compound & space group & functional & zinc 3d occupation number per atom & occupied Zn 3d band centre relative to EF [eV] \\
\hline
rhombohedral Ca3Mg7Zn2 & R-3m, no. 166 & r²SCAN & 10 & -7.44 \\